Crystal  Symmetry  Functional  Result
TiV2RuN4  P-3m1  HSE  unit cell volume 71.18 Å³; number of formula units Z 1
B2 MgSc  Pm-3m  LDA  unit cell volume (Z = 1) 43.43 Å³